Simulation summary

The O vacancy in Li5TaO5 (#12) (4i site, fractional coordinates 0.16, 0, 0.82, growth regime where this defect forms most readily) was studied in r²SCAN with HSE06 band edges, where its formation energy at the VBM for charge state +2 equals -6.42 eV, its formation energy at the VBM for charge state +1 equals -2.67 eV, its formation energy at the VBM for charge state 0 equals 1.81 eV, its formation energy at the VBM for charge state -1 equals 6.76 eV and its formation energy at the VBM for charge state -2 equals 12.84 eV. Within r²SCAN with HSE06 band edges, the O vacancy in ordered Ge0.75Si0.25O2 (#154) (6c site (0.19, 0.55, 0.92), most favorable growth conditions for this defect) (remark: further charges may be stable) is found to have a formation energy at the VBM for charge state +2 of -3.76 eV, a formation energy at the VBM for charge state 0 of 0.54 eV, a formation energy at the VBM for charge state -1 of 5.96 eV and a formation energy at the VBM for charge state -2 of 11.86 eV. Zn vacancy in brannerite-type ZnV2O6 (C2/m) (in the growth that favours it most) was studied in r²SCAN with HSE06 band edges, where its formation energy at the VBM for charge state +4 equals -1.06 eV, its formation energy at the VBM for charge state +3 equals -0.73 eV, its formation energy at the VBM for charge state +2 equals 0.17 eV, its formation energy at the VBM for charge state +1 equals 1.95 eV and its formation energy at the VBM for charge state -2 equals 5.97 eV. A N interstitial in Mg4TiN4 (#2) (in the growth limit that most favours this defect) was studied in r²SCAN with HSE06 band edges (remark: further charges may be stable), where its formation energy at the VBM for charge state +1 equals 1.72 eV, its formation energy at the VBM for charge state 0 equals 2.84 eV, its formation energy at the VBM for charge state -1 equals 4.76 eV and its formation energy at the VBM for charge state -2 equals 7.60 eV. An Al-for-Mg substitution in CuMg2GaS4 (#121) (in the growth limit that most favours this defect) was studied in r²SCAN with HSE06 band edges (remark: further charges may be stable), where its formation energy at the VBM for charge state +1 equals -1.39 eV and its formation energy at the VBM for charge state -1 equals 4.17 eV. A K-for-Ba substitution in Ba4Ga2O7 (#14) (Wyck. 4e, frac. coords 0.25 0.55 0.79, defect's lowest-energy growth limit) was studied in r²SCAN with HSE06 band edges, where its formation energy at the VBM for charge state +1 equals 1.16 eV and its formation energy at the VBM for charge state -1 equals 2.08 eV. Within r²SCAN+rVV10 with HSE06 band edges, the S vacancy in ordered SiSe1.5S0.5 (#8) (in the growth limit that most favours this defect) is found to have a formation energy at the VBM for charge state 0 of 1.46 eV, a formation energy at the VBM for charge state -1 of 4.12 eV and a formation energy at the VBM for charge state -2 of 7.46 eV. Within r²SCAN+rVV10 with HSE06 band edges, a N-for-O substitution in ZnAs2O4 (#14) (Wyck. 4e, frac. coords 0.39 0.63 0.08, defect's lowest-energy growth limit) is found to have a formation energy at the VBM for charge state +1 of 2.87 eV, a formation energy at the VBM for charge state 0 of 3.13 eV and a formation energy at the VBM for charge state -1 of 4.84 eV. The In vacancy in ordered In0.25Ga0.75N (#215) (in equilibrium with the host's decomposition products) was studied in r²SCAN with HSE06 band edges, where its formation energy at the VBM for charge state +3 equals 3.84 eV, its formation energy at the VBM for charge state +2 equals 5.12 eV, its formation energy at the VBM for charge state 0 equals 5.80 eV, its formation energy at the VBM for charge state -1 equals 7.37 eV, its formation energy at the VBM for charge state -2 equals 9.41 eV and its formation energy at the VBM for charge state -3 equals 11.84 eV. The O vacancy in La3CoWO6S3 (#176) (in the growth limit that most favours this defect) was studied in r²SCAN with HSE06 band edges (remark: further charges may be stable), where its formation energy at the VBM for charge state +2 equals -1.21 eV. Within r²SCAN with HSE06 band edges, the Ti vacancy in Tb2Ti2O5S2 (#139) (in the growth limit that most favours this defect) is found to have a formation energy at the VBM for charge state +2 of 5.47 eV, a formation energy at the VBM for charge state -3 of 7.55 eV and a formation energy at the VBM for charge state -4 of 8.01 eV. Within r²SCAN+rVV10 with HSE06 band edges, a Nb-for-Ti substitution in 1T-TiS2 (in the growth limit that most favours this defect) is found to have a formation energy at the VBM for charge state +1 of -0.02 eV and a formation energy at the VBM for charge state 0 of 0.33 eV. Within r²SCAN+rVV10 with HSE06 band edges, a Bi interstitial in BiSb7Te12 (#12) (in the growth limit that most favours this defect) (remark: further charges may be stable) is found to have a formation energy at the VBM for charge state +3 of 1.27 eV, a formation energy at the VBM for charge state +2 of 1.75 eV, a formation energy at the VBM for charge state +1 of 2.22 eV and a formation energy at the VBM for charge state 0 of 2.71 eV. Within r²SCAN with HSE06 band edges, the Te vacancy in ordered BeTe0.6Se0.4 (#119) (Wyckoff position 4f (0, 0.5, 0.64), growth conditions most favorable for the defect) is found to have a formation energy at the VBM for charge state +2 of 1.08 eV, a formation energy at the VBM for charge state +1 of 2.22 eV, a formation energy at the VBM for charge state 0 of 3.50 eV, a formation energy at the VBM for charge state -1 of 5.91 eV, a formation energy at the VBM for charge state -2 of 8.34 eV and a formation energy at the VBM for charge state -3 of 11.88 eV. A Mg-for-Li substitution in trirutile-type Li2GeF6 (in the growth limit that most favours this defect) was studied in r²SCAN with HSE06 band edges (remark: further charges may be stable), where its formation energy at the VBM for charge state +1 equals -4.80 eV. Within r²SCAN with HSE06 band edges, the In vacancy in ordered In0.75Al0.25P (#215) (in the growth limit that most favours this defect) is found to have a formation energy at the VBM for charge state -3 of 6.91 eV. Within r²SCAN+rVV10 with HSE06 band edges, the H vacancy in C16H13ClO2S (#2) (2i site, fractional coordinates 0.31, 0.93, 0.08, in equilibrium with the competing phases the host would decompose into) (remark: further charges may be stable) is found to have a formation energy at the VBM for charge state 0 of 1.27 eV. Within r²SCAN with HSE06 band edges, an O interstitial in BaBi2O6 (#162) (in equilibrium with the host's decomposition products) is found to have a formation energy at the VBM for charge state +4 of -2.39 eV, a formation energy at the VBM for charge state +3 of -2.33 eV, a formation energy at the VBM for charge state +1 of -0.43 eV, a formation energy at the VBM for charge state 0 of 1.28 eV, a formation energy at the VBM for charge state -1 of 4.70 eV and a formation energy at the VBM for charge state -2 of 7.71 eV. Within r²SCAN+rVV10 with HSE06 band edges, N on S's site in CdGaSbS (R3m) (in the growth that favours it most) is found to have a formation energy at the VBM for charge state 0 of 2.09 eV and a formation energy at the VBM for charge state -1 of 2.12 eV. A H interstitial in CuNbO3 (#12) (in the growth limit that most favours this defect) was studied in r²SCAN with HSE06 band edges, where its formation energy at the VBM for charge state +1 equals -0.51 eV, its formation energy at the VBM for charge state 0 equals 1.22 eV and its formation energy at the VBM for charge state -1 equals 3.48 eV. A Dy-for-Sr substitution in Ruddlesden-Popper Sr2HfO4 (#139) (in the growth limit that most favours this defect) was studied in r²SCAN with HSE06 band edges (remark: The perfect crystal gains by a distortion that a defect or a carrier set off in another calculation, so it is probably unstable at 0 K, and these numbers are for the undistorted form), where its formation energy at the VBM for charge state +1 equals -3.32 eV. Ge on P's site in beta-ZnP2 (P21/c) (site 4e at 0.08 0.74 0.89, in the growth that favours it most) was studied in r²SCAN with HSE06 band edges (remark: further charges may be stable), where its formation energy at the VBM for charge state 0 equals 0.90 eV and its formation energy at the VBM for charge state -1 equals 1.88 eV. Within r²SCAN with HSE06 band edges, a Mg-for-Y substitution in Y2Hf2O5Se2 (#139) (in the growth limit that most favours this defect) (remark: further charges may be stable) is found to have a formation energy at the VBM for charge state 0 of 1.84 eV and a formation energy at the VBM for charge state -1 of 1.97 eV. An Al-on-Y antisite in YAlTeO6 (#163) (in the growth limit that most favours this defect) was studied in r²SCAN with HSE06 band edges (remark: further charges may be stable), where its formation energy at the VBM for charge state +2 equals 2.05 eV, its formation energy at the VBM for charge state +1 equals 1.67 eV and its formation energy at the VBM for charge state 0 equals 2.90 eV. A Pb-for-Bi substitution in CaBi2O4 (#15) (8f position, fractional coordinates 0.08, 0.26, 0.99, synthesis conditions most favouring the defect) was studied in r²SCAN with HSE06 band edges, where its formation energy at the VBM for charge state 0 equals 1.08 eV and its formation energy at the VBM for charge state -1 equals 2.08 eV. The Ti vacancy in ordered Ba0.875Sr0.125TiO3 (#107) (8c site (0.25, 0.25, 0.88), most favorable growth conditions for this defect) was studied in r²SCAN with HSE06 band edges (remark: By its imaginary polar vibration the perfect crystal would distort at 0 K, and these numbers are for the undistorted form), where its formation energy at the VBM for charge state +2 equals 3.32 eV, its formation energy at the VBM for charge state +1 equals 3.62 eV, its formation energy at the VBM for charge state -1 equals 5.58 eV, its formation energy at the VBM for charge state -2 equals 7.35 eV and its formation energy at the VBM for charge state -4 equals 8.39 eV. Within r²SCAN with HSE06 band edges, P on Al's site in Ca3AlP3 (Pnma) (in the growth that favours it most) is found to have a formation energy at the VBM for charge state +2 of 0.57 eV, a formation energy at the VBM for charge state +1 of 1.09 eV, a formation energy at the VBM for charge state 0 of 1.82 eV, a formation energy at the VBM for charge state -1 of 3.18 eV and a formation energy at the VBM for charge state -2 of 4.58 eV. Within r²SCAN with HSE06 band edges, a Be-for-B substitution in Ba2Mg(BO3)2 (#166) (in the growth limit that most favours this defect) (remark: further charges may be stable) is found to have a formation energy at the VBM for charge state +1 of 2.15 eV, a formation energy at the VBM for charge state 0 of 1.50 eV and a formation energy at the VBM for charge state -1 of 2.83 eV. An Al-on-P antisite in Ca3Al2P4 (#15) (8f position, fractional coordinates 0.11, 0.33, 0.48, synthesis conditions most favouring the defect) was studied in r²SCAN with HSE06 band edges (remark: further charges may be stable), where its formation energy at the VBM for charge state +4 equals 0.64 eV, its formation energy at the VBM for charge state +3 equals 0.82 eV, its formation energy at the VBM for charge state +2 equals 1.34 eV, its formation energy at the VBM for charge state +1 equals 1.75 eV, its formation energy at the VBM for charge state 0 equals 2.33 eV and its formation energy at the VBM for charge state -1 equals 3.31 eV. A Cl-for-O substitution in Ruddlesden-Popper Ba2ZrO4 (Wyck. 4e, frac. coords 0 0 0.16, defect's lowest-energy growth limit) was studied in r²SCAN with HSE06 band edges (remark: further charges may be stable), where its formation energy at the VBM for charge state +1 equals -2.35 eV. A Hf interstitial in Ca2HfO4 (#55) (in the growth limit that most favours this defect) was studied in r²SCAN with HSE06 band edges (remark: further charges may be stable), where its formation energy at the VBM for charge state +2 equals -2.90 eV, its formation energy at the VBM for charge state +1 equals 1.25 eV and its formation energy at the VBM for charge state 0 equals 6.34 eV. Within r²SCAN with HSE06 band edges, F on O's site in AuAsOS (P21) (site 2a at 0.08 -0.08 0.47, in the growth that favours it most) is found to have a formation energy at the VBM for charge state +1 of -0.34 eV, a formation energy at the VBM for charge state 0 of 1.13 eV and a formation energy at the VBM for charge state -1 of 2.66 eV.